When CaLa₂NPt (space group #123) is calculated with PET-MAD-S 1.6 (machine-learned potential), the unit cell volume (5 atoms) is 116.0 Å³. We ran HSE06 on CaFe2O4-type O₄Sc₂Sr and found that its unit cell volume (Z = 4) is 347.8 Å³. When Cs₂KRbSe₂ (space group #115) is calculated with PBEsol+D3(BJ), the unit cell volume is 248.4 Å³ and the number of formula units Z is 1. We ran PBEsol on STeW (space group #216) and found that its unit cell volume (48 atoms) is 1047 Å³. When RuSi2Al6 (space group P-62m) is calculated with r2SCAN+SOC, the unit cell volume is 142.0 Å³ and the number of atoms in the cell is 9. When Ba₂BrI₃ (space group #164) is calculated with PBEsol, the unit cell volume is 225.8 Å³ and the number of formula units Z is 1. We ran PBEsol on HgS₂Ta (space group #166) and found that its unit cell volume (hexagonal axes, Z = 3) is 248.1 Å³. When NiPt₃Si₄ (space group #6) is calculated with MACE-MPA-0 (machine-learned potential), the unit cell volume (8 atoms) is 115.9 Å³. When AsIn₄NPSb (space group #8) is calculated with r2SCAN, the unit cell volume (16 atoms) is 405.5 Å³ and the volume per atom is 25.34 Å³. When Lu₅N₁₇Si₉ (space group #111) is calculated with r2SCAN, the unit cell volume is 380.7 Å³ and the number of atoms in the cell is 31. When Bi₂EuMg (space group #69) is calculated with HSE06, the unit cell volume is 997.9 Å³, the number of atoms in the cell is 32 and the volume per atom is 31.18 Å³. When BiSbTe₃ (space group #12) is calculated with PBE+D3(BJ), the unit cell volume is 648.0 Å³ and the number of formula units Z is 4. We ran r2SCAN on Ba₆Nb₄O₁₈Sn (space group #166) and found that its unit cell volume (hexagonal axes) is 1248 Å³ and its number of formula units Z is 3. When B₄Er₂Ni₅ (space group #12) is calculated with r2SCAN, the unit cell volume is 254.3 Å³ and the number of atoms in the cell is 22. We ran r2SCAN on AgCuS (space group Cmcm) and found that its unit cell volume (Z = 4) is 220.1 Å³. We ran rev-vdW-DF2 on B₂NSb (space group #187) and found that its unit cell volume is 62.81 Å³ and its number of atoms in the cell is 4.